r²SCAN run on α-Li7VN4, evaluated at temperature T = 300 K finished: lattice thermal conductivity (kL) = 5.7 W/(m·K), κ_lat without phonon-isotope scattering = 5.8 W/(m·K), phonon thermal conductivity κph in grains of size 100 nm = 4.6 W/(m·K), thermal diffusivity of the lattice = 1.8 mm²/s, CV = 3.10 MJ/(m³ K), mode-heat-capacity-weighted average anharmonic linewidth as a percentage of frequency = 3.3
r²SCAN+rVV10 run on CaMg2BiAs in P3m1, evaluated at temperature T = 600 K finished: κ_lat (a axis) = 1.8 W/(m·K), lattice thermal conductivity along the b axis = 1.8 W/(m·K), κph ∥ c = 1.6 W/(m·K)
r²SCAN+rVV10 run on Th3P4-type Th3As4, evaluated at temperature T = 600 K finished: lattice thermal conductivity (kL) = 1.9 W/(m·K), κ_lat without phonon-isotope scattering = 1.9 W/(m·K), phonon thermal conductivity κph in grains of size 100 nm = 1.5 W/(m·K), thermal diffusivity of the lattice = 1.1 mm²/s, CV = 1.65 MJ/(m³ K), mode-heat-capacity-weighted average anharmonic linewidth as a percentage of frequency = 1.4
r²SCAN+rVV10 run on Sc2VTe4 in Cm, evaluated at temperature T = 300 K finished: κ_lat (a axis) = 3.6 W/(m·K), lattice thermal conductivity along the b axis = 5.5 W/(m·K), κph ∥ c = 3.4 W/(m·K)
r²SCAN run on Mg4ZrN4 in P-1, evaluated at temperature T = 300 K finished: κ_lat (a axis) = 6.7 W/(m·K), lattice thermal conductivity along the b axis = 7.0 W/(m·K), κph ∥ c = 6.2 W/(m·K)
r²SCAN run on SrB4S7 in Pmn21, at 600 K finished: lattice thermal conductivity (kL) = 2.3 W/(m·K), κ_lat without phonon-isotope scattering = 2.4 W/(m·K), phonon thermal conductivity κph in grains of size 100 nm = 2.0 W/(m·K), thermal diffusivity of the lattice = 0.99 mm²/s, CV = 2.35 MJ/(m³ K), mode-heat-capacity-weighted average anharmonic linewidth as a percentage of frequency = 2.5
r²SCAN+rVV10 run on tetradymite-type Bi2Te2Se in R-3m, evaluated at temperature T = 600 K finished: lattice thermal conductivity (kL) = 0.96 W/(m·K), κ_lat without phonon-isotope scattering = 0.96 W/(m·K), phonon thermal conductivity κph in grains of size 100 nm = 0.75 W/(m·K), thermal diffusivity of the lattice = 0.77 mm²/s, CV = 1.25 MJ/(m³ K), mode-heat-capacity-weighted average anharmonic linewidth as a percentage of frequency = 7.2
r²SCAN+rVV10 run on Sc2Te3 in P21/m, evaluated at temperature T = 300 K finished: κ_lat (a axis) = 2.6 W/(m·K), lattice thermal conductivity along the b axis = 4.8 W/(m·K), κph ∥ c = 2.5 W/(m·K)
r²SCAN run on LaScGe2O7 in C2, evaluated at temperature T = 600 K finished: κ_lat (a axis) = 2.2 W/(m·K), lattice thermal conductivity along the b axis = 1.6 W/(m·K), κph ∥ c = 2.2 W/(m·K)
r²SCAN+U+rVV10 run on Ra2MnCl6 in P21/c, at 300 K finished: κ_lat (a axis) = 0.74 W/(m·K), lattice thermal conductivity along the b axis = 0.71 W/(m·K), κph ∥ c = 0.87 W/(m·K)
r²SCAN run on CuRhGeS4 in Imma, evaluated at temperature T = 600 K finished: lattice thermal conductivity (kL) = 5.4 W/(m·K), κ_lat without phonon-isotope scattering = 5.4 W/(m·K), phonon thermal conductivity κph in grains of size 100 nm = 3.2 W/(m·K), thermal diffusivity of the lattice = 2.3 mm²/s, CV = 2.32 MJ/(m³ K), mode-heat-capacity-weighted average anharmonic linewidth as a percentage of frequency = 2.2
r²SCAN run on lonsdaleite Si, evaluated at temperature T = 300 K finished: κ_lat (a axis) = 130 W/(m·K), lattice thermal conductivity along the b axis = 130 W/(m·K), κph ∥ c = 110 W/(m·K); vs observed: Si (diamond, Fd-3m): thermal conductivity 1.5 W/(cm K)
r²SCAN+U run on CuNi2(PO4)2 in P21/c, evaluated at temperature T = 300 K finished: κ_lat (a axis) = 9.6 W/(m·K), lattice thermal conductivity along the b axis = 9.2 W/(m·K), κph ∥ c = 9.5 W/(m·K)
r²SCAN run on Y2WO6 in P212121, evaluated at temperature T = 300 K finished: lattice thermal conductivity (kL) = 3.3 W/(m·K), κ_lat without phonon-isotope scattering = 3.4 W/(m·K), phonon thermal conductivity κph in grains of size 100 nm = 2.3 W/(m·K), thermal diffusivity of the lattice = 1.4 mm²/s, CV = 2.44 MJ/(m³ K), mode-heat-capacity-weighted average anharmonic linewidth as a percentage of frequency = 2.4
r²SCAN+rVV10 run on Al3AsSe3 in Cm, evaluated at temperature T = 600 K finished: lattice thermal conductivity (kL) = 5.0 W/(m·K), κ_lat without phonon-isotope scattering = 5.1 W/(m·K), phonon thermal conductivity κph in grains of size 100 nm = 3.5 W/(m·K), thermal diffusivity of the lattice = 3.0 mm²/s, CV = 1.66 MJ/(m³ K), mode-heat-capacity-weighted average anharmonic linewidth as a percentage of frequency = 1.6
r²SCAN run on Zr2O(AsO4)2 in C2/m, at 300 K finished: lattice thermal conductivity (kL) = 3.4 W/(m·K), κ_lat without phonon-isotope scattering = 3.4 W/(m·K), phonon thermal conductivity κph in grains of size 100 nm = 2.8 W/(m·K), thermal diffusivity of the lattice = 1.6 mm²/s, CV = 2.10 MJ/(m³ K), mode-heat-capacity-weighted average anharmonic linewidth as a percentage of frequency = 2.7
r²SCAN run on LaRhIrO6 in P-31c, evaluated at temperature T = 600 K finished: κ_lat (a axis) = 2.8 W/(m·K), lattice thermal conductivity along the b axis = 2.8 W/(m·K), κph ∥ c = 2.2 W/(m·K)
r²SCAN+rVV10 run on Ba3SiS5 in I4/mcm, at 300 K finished: κ_lat (a axis) = 0.91 W/(m·K), lattice thermal conductivity along the b axis = 0.91 W/(m·K), κph ∥ c = 1.0 W/(m·K)
r²SCAN+rVV10 run on Mg3Al2Se6 in R3, evaluated at temperature T = 300 K finished: κ_lat (a axis) = 4.3 W/(m·K), lattice thermal conductivity along the b axis = 4.3 W/(m·K), κph ∥ c = 4.7 W/(m·K)
r²SCAN+rVV10 run on PtSnS4 in C2/m, evaluated at temperature T = 600 K finished: κ_lat (a axis) = 1.8 W/(m·K), lattice thermal conductivity along the b axis = 21 W/(m·K), κph ∥ c = 17 W/(m·K)
r²SCAN run on ordered FeSe1.5S0.5 in Pm, evaluated at temperature T = 600 K finished: κ_lat (a axis) = 9.6 W/(m·K), lattice thermal conductivity along the b axis = 14 W/(m·K), κph ∥ c = 9.6 W/(m·K)
r²SCAN+rVV10 run on BaGd2Se4 in Pnma, evaluated at temperature T = 600 K finished: lattice thermal conductivity (kL) = 1.1 W/(m·K), κ_lat without phonon-isotope scattering = 1.2 W/(m·K), phonon thermal conductivity κph in grains of size 100 nm = 0.97 W/(m·K), thermal diffusivity of the lattice = 0.81 mm²/s, CV = 1.41 MJ/(m³ K), mode-heat-capacity-weighted average anharmonic linewidth as a percentage of frequency = 3.0
r²SCAN+U run on Ba3CoRu2O9 in Cmcm, evaluated at temperature T = 300 K finished: lattice thermal conductivity (kL) = 3.4 W/(m·K), κ_lat without phonon-isotope scattering = 3.4 W/(m·K), phonon thermal conductivity κph in grains of size 100 nm = 2.6 W/(m·K), thermal diffusivity of the lattice = 1.4 mm²/s, CV = 2.48 MJ/(m³ K), mode-heat-capacity-weighted average anharmonic linewidth as a percentage of frequency = 2.0
r²SCAN run on ZnSc2GeO6 in R3, evaluated at temperature T = 300 K finished: κ_lat (a axis) = 5.8 W/(m·K), lattice thermal conductivity along the b axis = 5.8 W/(m·K), κph ∥ c = 5.7 W/(m·K)